DFT results

We ran DFT (r2SCAN) on barium gold oxide (Ba6Au3O) (Cmc2_1) and found that its 5p orbital population per Ba atom (occupied states) is 5.9, its mean energy of the filled barium 5p states measured from the Fermi level is -14.36 eV, its 5d orbital population per Au atom (occupied states) is 9.9, its mean energy of the filled gold 5d states measured from the Fermi level is -4.68 eV, its 2p orbital population per O atom (occupied states) is 5.3 and its mean energy of the filled oxygen 2p states measured from the Fermi level is -3.79 eV.